DFT results

1. ZrNiRhZn (space group I-4m2, no. 119): r2SCAN modulus of the nickel nuclear quadrupole coupling e²Qq/h 0.820 MHz, highest nuclear quadrupole resonance frequency of nickel 0.410 MHz, Vzz at the Rh nucleus 1.08 ×10²¹ V/m², ηQ(Rh) 0.00, Vzz at the Zn nucleus -1.39 ×10²¹ V/m², ηQ(Zn) 0.00
2. Ga4SnO7 (space group Pmn21), interstitial H, in the growth that favours it most: r²SCAN with HSE06 band edges midgap formation energy 0.45 eV
3. AgZnVO4 (space group I-4), (100) surface, 10.1 Å film: PBEsol+U conduction band minimum below the vacuum level 4.44 eV
4. SrCa3Ti4O12 (space group Pm, no. 6): r2SCAN average phonon frequency of the Sr atoms 151 cm⁻¹, average phonon frequency of the Ca atoms 190 cm⁻¹, average phonon frequency of the Ti atoms 299 cm⁻¹, average phonon frequency of the O atoms 405 cm⁻¹
5. Zr4WGe3 (space group I4/mcm): PBEsol ΔHf -0.74 eV/atom
6. MgPb3SnTe5 (space group R3m, no. 160): rev-vdW-DF2 (remark: doubtful: it includes the strain energy of another functional's geometry) ΔHf -0.47 eV/atom
7. BaH2Cl4 (space group Fddd, no. 70): r²SCAN+rVV10 Vzz at the Ba nucleus 3.54 ×10²¹ V/m², ηQ(Ba) 0.58, modulus of the barium nuclear quadrupole coupling e²Qq/h 20.2 MHz, highest nuclear quadrupole resonance frequency of barium 10.6 MHz, Vzz at the H nucleus 0.63 ×10²¹ V/m², ηQ(H) 0.01
8. cubic ZnS(110) grown on SrCO3(001), fit 2: r²SCAN+rVV10 work per unit area to separate the interface into two free surfaces 0.445 J/m^2, smallest cross-interface atomic separation 2.01 Å, interface dipole barrier 2.43 eV
9. WS2(0001) grown on BaSiO3(001): r²SCAN+rVV10 work per unit area to separate the interface into two free surfaces 0.34 J/m^2, smallest cross-interface atomic separation 3.11 Å, interface dipole barrier 0.37 eV
10. NiPt5 (space group P4/mmm, no. 123), (100) face, terminated by a half layer of Pt, with NiPt2 beneath: r2SCAN work function Φ 5.22 eV
11. Ca2RhGe2 (space group P4/mbm, no. 127): r2SCAN ΔHf -0.71 eV/atom
12. Sr3PdO4 (space group Pnma): HSE06 calculated smallest direct band-gap energy Eg,dir 3.55 eV, calculated Eg (with SOC) 3.50 eV